We ran r²SCAN+rVV10 on C12H15ClN4O7 (space group #2) and found that its avg. Bader vol. (C) is 7.7 Å³, its avg. Bader vol. (H) is 3.2 Å³, its avg. Bader vol. (O) is 18.0 Å³, its avg. Bader vol. (N) is 14.8 Å³ and its avg. Bader vol. (Cl) is 26.7 Å³.
We ran DFT (r2SCAN) on Y4Ni2AlGe4 (space group C2/m) and found that its interband ε2 at 3 eV is 14 and its interband ε2 at 5 eV is 8.8.
We ran DFT (r2SCAN) on CrN (space group #187) and found that its absolute value of eQV_zz/h at the nitrogen nucleus is 0.084 MHz and its position of the highest-frequency peak in the nitrogen NQR spectrum is 0.082 MHz.
We ran r²SCAN with HSE06 band edges on S on O's site in α-PbO2-type GeO2 (space group Pbcn) (in the growth that favours it most) (remark: further charges may be stable) and found that its formation energy at the VBM for charge state +2 is -0.35 eV and its formation energy at the VBM for charge state 0 is 3.85 eV.
When Cs_Ba in NaBa3RuO6 (space group #167) (site fraction 1/12) is calculated with DFT-PBEsol (remark: not the ground state), the substitution energy is 3.59 eV.
We ran DFT (r2SCAN) on TiVCP (space group P-3m1) and found that its absolute value of eQV_zz/h at the vanadium nucleus is 0.535 MHz, its position of the highest-frequency peak in the vanadium NQR spectrum is 0.115 MHz, its Vzz(P) is -3.66 ×10²¹ V/m² and its asymmetry parameter of the electric field gradient at P is 0.00.
We ran DFT (r2SCAN) on YWN3 (space group R3c) (at 600 K) and found that its κph is 4.0 W/(m K), its lattice contribution to thermal conductivity in the isotopically pure limit is 4.0 W/(m K), its κph with boundary scattering for 100 nm grains is 3.2 W/(m K), its lattice contribution to the thermal diffusivity is 1.3 mm²/s, its CV is 3.10 MJ/(m³ K) and its Cv-weighted anharmonic phonon linewidth as % of frequency is 4.9.
When Ag6CdTe4 (space group I-42m) is calculated with r²SCAN+rVV10, the Ag 4d orbital occupancy per atom is 9.9, the normalized first moment of the occupied Ag 4d projected density of states about EF is -4.60 eV, the Cd 4d orbital occupancy per atom is 10, the normalized first moment of the occupied Cd 4d projected density of states about EF is -9.17 eV, the Te 5s orbital occupancy per atom is 1.9 and the normalized first moment of the occupied Te 5s projected density of states about EF is -11.57 eV.
We ran DFT (r2SCAN) on the 121Sb Mössbauer parameters of half-Heusler DyNiSb and found that its antimony isomer shift referenced to InSb is 2.16 mm/s and its antimony nuclear quadrupole coupling e²Qq is 0.00 mm/s.
When Li2HgS2 (space group #115) is calculated with HSEsol, the computed Eg is 1.96 eV.
We ran r²SCAN+rVV10 with HSE06 band edges on As_Se in AgScP2Se6 (space group #163) (at the allowed chemical potentials that minimize its formation energy) (remark: further charges may be stable) and found that its formation energy with the Fermi level at midgap is 0.92 eV.
When the a-Be0.9Ti0.1O0.94N0.1/GaN interface is calculated with r²SCAN with hybrid band edges (remark: a learned potential made the glass; this method failed a lab check: barrier for electrons), the conduction band discontinuity (barrier for electrons) is 1.799 eV.
We ran DFT (r2SCAN) on V4Rh5 (space group #139) and found that its E_f is -0.36 eV per atom.
When SmCu3Fe4O12 (space group #204) is calculated with r²SCAN+U, the total magnetization excluding 4f moments is 0.00 μB per formula unit.
When LiCu2TaSe4 (space group #111) is calculated with r²SCAN+rVV10, the E_f is -0.75 eV per atom.
We ran DD-RSH-CAM on As_Dy in cubic Dy2O3 (site 8a: 0 0 0) (remark: 4f levels left out) and found that its (2+/0) CTL above the VBM is 3.33 eV, its (2+/0) CTL below the CBM is 3.58 eV, its (0/2−) CTL above the VBM is 5.51 eV and its (0/2−) CTL below the CBM is 1.40 eV.